CaPdAuP2 in I-4m2
functional: PET-OMat-S (machine-learned potential)
C44: 33.41 GPa
isotropic Poisson ratio (VRH): 0.376
v_L (polycrystal): 4.199 km s⁻¹
polycrystalline transverse sound velocity: 1.875 km s⁻¹
Debye temperature Θ_D from the average sound velocity: 240.0 K

Zr3Al2N(310) in P4132
functional: DFT (r2SCAN)
work function φ: 3.8 eV

Tl2Ba3O6 in I4/mmm
functional: DFT (r2SCAN)
V/N: 18 Å³/atom

BiZnCoO5 in P21/c
functional: r2SCAN+U shifted to the HSE06 gap
computed absorption onset energy minus bandgap: 0.17 eV
photon energy hν at the 10 per micron onset of direct absorption: 2.68 eV
direct contribution to the absorption coefficient at 589 nm: 1.4 per μm
photovoltaic efficiency limit of a 0.5 μm film from direct optical transitions: 19.0 %

BaMnF6(10-10) in R-3m
functional: r2SCAN+U
surface energy: 0.4 J/m²

PbBiO2F in P21/m
functional: DFT (PBEsol)
lowest zone-center optical phonon frequency (negative if imaginary): 57.59 cm⁻¹

Nb2Rh9Ga in P4/mmm
functional: DFT (r2SCAN)
electronic DOS at the Fermi energy: 0.64 per eV per atom

ScHfSnC in P63mc
functional: DFT (r2SCAN)
color coordinate L*: 77
CIELAB a* (+ red, − green): 0.00
CIELAB b*: 3
C*_ab: 3